Calculated properties

r2SCAN gives CaScAsO [Pmma] a mean Bader basin volume (Ca) of 14.6 Å³, a mean Bader basin volume (Sc) of 10.4 Å³, a mean Bader basin volume (As) of 41.0 Å³ and a mean Bader basin volume (O) of 16.5 Å³.

r²SCAN+rVV10 gives Au$_4$GeBi$_5$ [C2/m, monoclinic] a mean Bader basin volume (Au) of 23.3 Å³, a mean Bader basin volume (Ge) of 15.7 Å³ and a mean Bader basin volume (Bi) of 29.2 Å³.

r2SCAN gives Sc$_3$FeAl$_3$Sn$_2$ [P$\bar{6}$2m, hexagonal] a mean Bader basin volume (Sc) of 12.2 Å³, a mean Bader basin volume (Fe) of 26.7 Å³, a mean Bader basin volume (Al) of 13.1 Å³ and a mean Bader basin volume (Sn) of 35.3 Å³.

r²SCAN+rVV10 predicts that C$_{28}$H$_{26}$N$_2$O$_4$Ti [C2, monoclinic] has a mean Bader basin volume (N) of 17.9 Å³, a mean Bader basin volume (H) of 6.5 Å³, a mean Bader basin volume (Ti) of 8.3 Å³, a mean Bader basin volume (C) of 10.0 Å³ and a mean Bader basin volume (O) of 16.4 Å³.

r²SCAN+rVV10 gives Rb$_4$MnAs$_2$S$_8$ [P$\bar{1}$, triclinic] a mean Bader basin volume (Rb) of 28.0 Å³, a mean Bader basin volume (Mn) of 12.2 Å³, a mean Bader basin volume (As) of 13.9 Å³ and a mean Bader basin volume (S) of 33.4 Å³.

r²SCAN+U gives Rb6CuSi2O8 [P-1] a mean Bader basin volume (Rb) of 25.9 Å³, a mean Bader basin volume (Cu) of 13.3 Å³, a mean Bader basin volume (Si) of 2.9 Å³ and a mean Bader basin volume (O) of 18.1 Å³.

r2SCAN gives Ca2Pt2AsP [Pmc21] a mean Bader basin volume (Ca) of 13.5 Å³, a mean Bader basin volume (Pt) of 25.7 Å³, a mean Bader basin volume (As) of 24.4 Å³ and a mean Bader basin volume (P) of 20.6 Å³.

r²SCAN+rVV10 gives Cs$_4$Au$_6$Se$_5$ [P31m, trigonal] a mean Bader basin volume (Cs) of 37.7 Å³, a mean Bader basin volume (Au) of 31.9 Å³ and a mean Bader basin volume (Se) of 32.1 Å³.

r²SCAN+rVV10 predicts that Y4NiTeSe2 [P2/m] has a mean Bader basin volume (Y) of 16.5 Å³, a mean Bader basin volume (Ni) of 30.4 Å³, a mean Bader basin volume (Te) of 37.3 Å³ and a mean Bader basin volume (Se) of 32.6 Å³.

r2SCAN gives Mg$_2$RuGa$_3$ [P6$_3$/mmc, hexagonal] a mean Bader basin volume (Mg) of 6.4 Å³, a mean Bader basin volume (Ru) of 26.6 Å³ and a mean Bader basin volume (Ga) of 19.9 Å³.

r2SCAN gives Sr6Nb7O21 [R-3] a mean Bader basin volume (Sr) of 16.3 Å³, a mean Bader basin volume (Nb) of 9.5 Å³ and a mean Bader basin volume (O) of 13.6 Å³.

r2SCAN gives Sr$_5$Au$_2$O$_8$ [I4/mmm, tetragonal] a mean Bader basin volume (Sr) of 16.1 Å³, a mean Bader basin volume (Au) of 16.8 Å³ and a mean Bader basin volume (O) of 14.0 Å³.

r2SCAN predicts that Chevrel-phase PuMo$_6$Se$_8$ [R$\bar{3}$, rhombohedral] has a mean Bader basin volume (Pu) of 22.1 Å³, a mean Bader basin volume (Mo) of 14.2 Å³ and a mean Bader basin volume (Se) of 25.6 Å³.

r2SCAN gives α-PrB$_3$O$_6$ a mean Bader basin volume (Pr) of 16.1 Å³, a mean Bader basin volume (B) of 1.4 Å³ and a mean Bader basin volume (O) of 13.8 Å³.

r²SCAN+rVV10 predicts that C$_{14}$H$_{16}$Cl$_2$GaNP$_2$S$_2$ [P$\bar{1}$, triclinic] has a mean Bader basin volume (Cl) of 34.0 Å³.

r2SCAN predicts that ScNiSn [Pnma, orthorhombic] has a mean Bader basin volume (Sc) of 11.7 Å³, a mean Bader basin volume (Ni) of 17.9 Å³ and a mean Bader basin volume (Sn) of 24.4 Å³.

r²SCAN+U gives K$_4$MnO$_4$ [P$\bar{1}$, triclinic] a mean Bader basin volume (K) of 20.0 Å³, a mean Bader basin volume (Mn) of 9.5 Å³ and a mean Bader basin volume (O) of 18.3 Å³.

r2SCAN gives Ag$_2$CoCr$_2$S$_6$ [C2/m, monoclinic] a mean Bader basin volume (Ag) of 25.9 Å³, a mean Bader basin volume (Co) of 8.9 Å³, a mean Bader basin volume (Cr) of 9.3 Å³ and a mean Bader basin volume (S) of 22.4 Å³.

r2SCAN predicts that SrAu$_2$Ga$_2$ [P4/nmm, tetragonal] has a mean Bader basin volume (Sr) of 18.9 Å³, a mean Bader basin volume (Au) of 27.0 Å³ and a mean Bader basin volume (Ga) of 17.0 Å³.

r²SCAN+rVV10 gives La4RhIrTe2 [P2/m] a mean Bader basin volume (La) of 23.0 Å³, a mean Bader basin volume (Rh) of 31.5 Å³, a mean Bader basin volume (Ir) of 33.1 Å³ and a mean Bader basin volume (Te) of 41.1 Å³.

r2SCAN predicts that La6AgAu5 [Immm] has a mean Bader basin volume (La) of 23.0 Å³, a mean Bader basin volume (Ag) of 28.1 Å³ and a mean Bader basin volume (Au) of 31.5 Å³.

r²SCAN+rVV10 predicts that C$_{14}$H$_{18}$N$_4$O$_{12}$Zn [P$\bar{1}$, triclinic] has a mean Bader basin volume (N) of 12.4 Å³, a mean Bader basin volume (H) of 3.9 Å³, a mean Bader basin volume (Zn) of 9.1 Å³, a mean Bader basin volume (C) of 7.9 Å³ and a mean Bader basin volume (O) of 16.0 Å³.

r2SCAN predicts that SrPdAl$_5$ [P4/mmm, tetragonal] has a mean Bader basin volume (Sr) of 16.8 Å³, a mean Bader basin volume (Pd) of 34.8 Å³ and a mean Bader basin volume (Al) of 17.0 Å³.

r2SCAN gives MoCrGaC [P6$_3$mc, hexagonal] a mean Bader basin volume (Mo) of 13.9 Å³, a mean Bader basin volume (Cr) of 9.8 Å³, a mean Bader basin volume (Ga) of 17.2 Å³ and a mean Bader basin volume (C) of 9.7 Å³.

r2SCAN gives CuCrTiS4 [Pnma] a mean Bader basin volume (Cu) of 12.5 Å³, a mean Bader basin volume (Cr) of 9.6 Å³, a mean Bader basin volume (Ti) of 9.2 Å³ and a mean Bader basin volume (S) of 22.5 Å³.

r2SCAN gives Hf$_3$Ni$_4$As$_4$ [I$\bar{4}$2m, tetragonal] a mean Bader basin volume (Hf) of 13.5 Å³, a mean Bader basin volume (Ni) of 14.4 Å³ and a mean Bader basin volume (As) of 22.6 Å³.

r2SCAN predicts that Mg3Zr2 [R-3m] has a mean Bader basin volume (Mg) of 20.0 Å³ and a mean Bader basin volume (Zr) of 28.4 Å³.

r²SCAN+rVV10 predicts that C4H8F4MoN2O4Zn [P3121] has a mean Bader basin volume (N) of 13.4 Å³, a mean Bader basin volume (H) of 3.3 Å³, a mean Bader basin volume (Zn) of 8.9 Å³, a mean Bader basin volume (Mo) of 8.7 Å³, a mean Bader basin volume (C) of 10.1 Å³ and a mean Bader basin volume (O) of 17.2 Å³.

r2SCAN gives La$_3$CoGaS$_7$ [P6$_3$, hexagonal] a mean Bader basin volume (La) of 20.7 Å³, a mean Bader basin volume (Co) of 10.9 Å³, a mean Bader basin volume (Ga) of 11.8 Å³ and a mean Bader basin volume (S) of 27.0 Å³.

r2SCAN predicts that TlEu(CO$_3$)$_2$ [C2/c, monoclinic] has a mean Bader basin volume (Tl) of 28.3 Å³, a mean Bader basin volume (Eu) of 15.1 Å³, a mean Bader basin volume (C) of 3.1 Å³ and a mean Bader basin volume (O) of 15.1 Å³.

r2SCAN gives CaLa2Ir [R-3m] a mean Bader basin volume (Ca) of 51.3 Å³, a mean Bader basin volume (La) of 33.7 Å³ and a mean Bader basin volume (Ir) of 33.7 Å³.

r²SCAN+rVV10 gives C$_{18}$H$_{20}$Ag$_2$N$_8$ [P$\bar{1}$, triclinic] a mean Bader basin volume (Ag) of 25.0 Å³, a mean Bader basin volume (C) of 9.7 Å³, a mean Bader basin volume (N) of 16.9 Å³ and a mean Bader basin volume (H) of 5.3 Å³.